| Formula | Symmetry | Case | Theory | Result | experimental value |
|---|---|---|---|---|---|
| zinc-blende CdSe | F-43m | - | DFT (r2SCAN) | density 5.51 g/cm³; energy above competing phases -415 meV/atom; cohesive energy 2.56 eV/atom | density = 5.67 g/cm³ (zincblende); CdSe (P63mc): cohesive energy = 108.8 kcal/mol |
| copper scandium sulfide (CuScS₂) | No. 156 | - | r2SCAN+rVV10 | density 4.00 g/cm³; energy above competing phases -30 meV/atom; cohesive energy 5.13 eV/atom | - |
| Heusler YPd₂In | - | - | DFT (r2SCAN) | density 8.99 g/cm³; energy above competing phases 10 meV/atom; cohesive energy 4.55 eV/atom; states at Fermi level 0.48 per eV per atom | - |
| lithium calcium cadmium oxide (Li₆Ca₂CdO₆) | No. 148 | - | DFT (r2SCAN) | volume 10.3 Å³ per atom | - |
| Lu-Pd compound Lu₅Pd₄ | No. 139 | - | DFT (r2SCAN) | density 11.32 g/cm³; energy above competing phases 32 meV/atom; cohesive energy 5.05 eV/atom; states at Fermi level 0.66 per eV per atom | - |
| Li-Pt compound Li₂Pt | No. 164 | - | DFT (r2SCAN) | magnetic moment 0.00 μB per atom | - |
| MgZnO2 | P-4m2 | +0.8% biaxial strain in the (100) plane | DFT-PBEsol | hole mass (harmonic mean over directions) 0.798 m_e; shear modulus (Hill average) 42.69 GPa; Young's modulus (Hill average) 115.3 GPa; energy relative to the unstrained cell 0.780 meV/atom; mean in-plane stress, positive in tension 1.677 GPa | - |
| RbSi2BO6 | Cc | - | DFT-PBE | density 3.06 g/cm³; energy above competing phases 21 meV/atom; cohesive energy 6.06 eV/atom | - |
| NaLiNb2O6 | R3 | - | DFT-PBE | static dielectric constant 36.3 | - |
| wurtzite ZnO | - | biaxially strained by +1.6% in the (0001) plane | DFT-PBE | hole mass (harmonic mean over directions) 0.422 m_e | unstrained ZnO (P63mc): hole mass = 0.59 m_e (overall value) |
| bcc Ta | - | external pressure of 1.5 GPa | DFT (r2SCAN) | electron-phonon coupling constant λ 1.004; electrons' mean free path at 300 K 3.442 nm | Ta (Im-3m) at ambient pressure: electron–phonon coupling constant = 0.69 (tunnelling) |
| Th-Pd-Ag compound Th₆Pd₅Ag₃ | No. 146 | - | DFT (r2SCAN) | magnetic moment 0.00 μB per atom | - |